DFT results

Ba4LaTiNb3O15 in P3m1 by r²SCAN => mh (∥ ab) 3.6 m0, effective mass of holes in the c direction 17 m0
monoclinic C14H20N2S2 in P21/c, no. 14 by r²SCAN+rVV10 => effective mass of holes in the c direction 3.6 m0, hole mass along the b-axis 4.2 m0